Computed values

Task: estimate the r²SCAN result for RhPt4 (I4/m).
Answer: V/N 15.0 Å3/atom